DFT results

Crystal  Symmetry  Case  Method  Power reflection coefficient at 589 nm [%]  Refractive index at 589 nm  Extinction coefficient at 589 nm  Refractive index at 193 nm  Extinction coefficient at 193 nm  expt.
orthorhombic NiSi  Pmmn  under +2.25% shear between [001] and [010]  optPBE-vdW  55.62  3.323  3.356  1.521  2.713  NiSi (Pnma): refractive index = 1.541 (at 1549.8 nm, polycrystalline film)
rhombohedral Ti3S2SeTe3  R3  keeping the Hf3S2SeTe3 lattice  HSE06+D3(BJ)  44.55  2.624  2.408  1.320  1.176  -